Formula & Space group & Method & Remark & Result \\
\hline
Ti3W & Cmcm, orthorhombic & HSE06 & doubtful: it relaxed to a cell whose proportions differ from the given one's by over 8% & conventional cell volume (16 atoms) 265.5 Å³; volume per atom 16.60 Å³ \\
scandium carbodiimide & R-3c, rhombohedral & HSE06 & - & unit cell volume (hexagonal axes) 894.3 Å³; number of formula units Z 6 \\
lithium peroxide & F-43m, cubic & r2SCAN & - & volume of the conventional unit cell (8 atoms) 83.29 Å³ \\
ditungsten nitride & P4_2/mnm, tetragonal & r2SCAN & - & cell volume V (6 atoms) 74.79 Å³; volume per atom 12.46 Å³ \\
In3GaPAs3 & Pmm2, orthorhombic & PBEsol & - & volume of the unit cell 208.9 Å³; number of formula units Z 1 \\
Sc4N3 & Pm-3m, cubic & optB88-vdW & - & conventional cell volume (Z = 1) 91.38 Å³; volume per atom 13.05 Å³ \\
CdLa2SiO6 & R-3 & AM05 & - & conventional cell volume (hexagonal axes) 370.0 Å³; number of atoms in the cell 30 \\
MnP-type NiSi & Pnma & r2SCAN & - & cell volume 95.20 Å³; number of formula units Z 4 \\
Zr2Nb4In3C3 & C2/c, monoclinic & r2SCAN & - & cell volume 792.5 Å³; number of formula units Z 4 \\
InAlPSb & R3m, rhombohedral & PET-OMat-S (machine-learned potential) & - & unit cell volume (hexagonal axes) 676.0 Å³; number of formula units Z 6 \\
TaNb2WB4 & R3m, rhombohedral & PET-OMAD-S (machine-learned potential) & - & unit cell volume (hexagonal axes, Z = 3) 280.9 Å³; volume per atom 11.71 Å³ \\
kotulskite (palladium monotelluride) & P6_3/mmc, hexagonal & r2SCAN+rVV10 & - & conventional cell volume (Z = 2) 85.72 Å³ \\
Li3HoP2 & P-3m1 & r2SCAN+rVV10 & - & unit-cell volume (Z = 1) 94.50 Å³ \\
Cr5B2 & C2/c, monoclinic & r2SCAN & - & unit cell volume (Z = 4) 280.0 Å³ \\
Bi2Te3-type indium(III) telluride & R-3m, rhombohedral & vdW-DF-C09 & - & volume of the unit cell (hexagonal axes) 454.1 Å³; number of atoms in the cell 15; volume per atom 30.28 Å³ \\
BaAg2S2 & P-3m1, trigonal & r2SCAN & - & cell volume 120.6 Å³; number of formula units Z 1 \\